Simulation summary

PBE run on Ga₆As₂PSb₃ (P31m, No. 157) finished: unit cell volume (Z = 1) = 315.5 Å³, volume per atom = 26.29 Å³
r²SCAN run on rocksalt NaCl finished: cell volume = 174.3 Å³, number of atoms in the cell = 8, volume per atom = 21.79 Å³
LDA run on jeppeite (K₂Ti₆O₁₃) (C2/m, No. 12) finished: unit-cell volume (Z = 2) = 510.7 Å³, volume per atom = 12.16 Å³
PBEsol run on ordered PbS₀.₅Te₀.₅ (P4/nmm, No. 129) finished: unit-cell volume = 236.6 Å³, number of atoms in the cell = 8
HSE06 run on AgInS2 (P-4m2) finished: conventional cell volume (4 atoms) = 98.85 Å³, volume per atom = 24.71 Å³
r²SCAN run on CoNi2Cu4 (R-3m) finished: volume of the unit cell (hexagonal axes) = 464.1 Å³, number of formula units Z = 6
GFN1-xTB (tight binding) run on In₃PAs₂ (Imm2, No. 44) finished: unit cell volume (Z = 2) = 330.2 Å³
r²SCAN run on Ga₈Si₃GeO₄ (C2, No. 5) finished: volume of the conventional unit cell = 534.3 Å³, number of formula units Z = 2, volume per atom = 16.70 Å³
r²SCAN run on ScNiRhSi2 (I-4m2) finished: volume of the conventional unit cell = 145.3 Å³, number of atoms in the cell = 10
HSE06 run on MnRhNiAl (Pmmm) (remark: doubtful: it relaxed to a cell whose proportions differ from the given one's by over 8%) finished: conventional cell volume (Z = 1) = 52.69 Å³
LDA run on Bi₂SbS₃ (P3m1, No. 156) finished: unit-cell volume (Z = 2) = 302.5 Å³, volume per atom = 25.21 Å³
r²SCAN run on Cu₂ZnZrSe₄ (I4̄2m, No. 121) finished: unit cell volume = 369.7 Å³, number of formula units Z = 2
r²SCAN run on Pb₃S₂Te (P6₃mc, No. 186) finished: volume of the unit cell (Z = 2) = 449.4 Å³, volume per atom = 37.45 Å³
SevenNet-l3i5 (machine-learned potential) run on Zn8Al (I4/mmm) finished: volume of the conventional unit cell = 276.5 Å³, number of atoms in the cell = 18, volume per atom = 15.36 Å³
r²SCAN run on NaKCl2 (R-3m) finished: volume of the unit cell (hexagonal axes) = 313.8 Å³, number of formula units Z = 3
PBEsol run on AgHS (Ama2) (remark: doubtful: it relaxed to a cell whose proportions differ from the given one's by over 8%) finished: conventional cell volume (12 atoms) = 199.2 Å³, volume per atom = 16.60 Å³
MACE-MPA-0 (machine-learned potential) run on MnNiP (P4/nmm, No. 129) finished: volume of the unit cell = 69.05 Å³, number of formula units Z = 2
r²SCAN run on YGa₃Ge (I4/mmm, No. 139) finished: unit cell volume (Z = 4) = 392.4 Å³
r²SCAN run on MgIr₆Ga₅ (Cmmm, No. 65) finished: volume of the conventional unit cell = 332.9 Å³, number of atoms in the cell = 24, volume per atom = 13.87 Å³
r²SCAN run on GaAl₃P₄ (Amm2, No. 38) finished: unit cell volume = 327.0 Å³, number of formula units Z = 2
MACE-MPA-0 (machine-learned potential) run on La₂O₂Te (P3̄m1, No. 164) finished: cell volume V = 113.4 Å³, number of formula units Z = 1
PET-OMat-S (machine-learned potential) run on CsRhS₂ (R3̄m, No. 166) finished: unit cell volume (hexagonal axes) = 273.5 Å³, number of atoms in the cell = 12, volume per atom = 22.79 Å³
PET-OMAD-S (machine-learned potential) run on Bi₄Sb (I4/mmm, No. 139) finished: cell volume = 291.4 Å³, number of formula units Z = 2
r²SCAN run on Nb₂NiAl₃ (P6₃/mmc, No. 194) finished: cell volume V = 177.4 Å³, number of formula units Z = 2